Computed values

crystal, symmetry, method, remark, volume per atom [Å³/atom]
CaMg2N2, P-3m1, r2SCAN meta-GGA, -, 13
MnRh2, C2/m, r2SCAN meta-GGA, not the ground state, 14